First-principles data

With r2SCAN and HSE06, we obtain for Sr₂CuCrO₃S (P4/nmm, no. 129) a wavenumber ν̃ of the most intense IR line of 530 cm-1, a band strength A of the most intense IR absorption of 1642 km/mol, a total intensity of the IR-active modes of 5576 km/mol and a largest ωLO among the polar modes of 704 cm-1.
Calculations on MnN₂F₄ (C2/m, no. 12) with r2SCAN+U+rVV10 and HSE06 yield a wavenumber ν̃ of the most intense IR line of 370 cm-1, a band strength A of the most intense IR absorption of 879 km/mol, a total intensity of the IR-active modes of 1601 km/mol and a largest ωLO among the polar modes of 834 cm-1.
With r2SCAN+U and HSE06, we obtain for CrP₂O₈ (C2/c, no. 15) a wavenumber ν̃ of the most intense IR line of 990 cm-1, a band strength A of the most intense IR absorption of 3880 km/mol, a total intensity of the IR-active modes of 15466 km/mol and a largest ωLO among the polar modes of 1269 cm-1.
With DFT-r2SCAN, we obtain for SrGe₆N₈ (Imm2, no. 44) a wavenumber ν̃ of the most intense IR line of 724 cm-1, a band strength A of the most intense IR absorption of 3564 km/mol, a total intensity of the IR-active modes of 14818 km/mol and a largest ωLO among the polar modes of 923 cm-1.